Calculated properties

r2SCAN meta-GGA gives VPdCaO5 (P-1, no. 2) (at a temperature of 300 K) a lattice contribution to the thermal conductivity parallel to a of 3.1 W/m-K, a lattice thermal conductivity along [010] of 2.7 W/m-K and a κ_lat (c axis) of 3.8 W/m-K.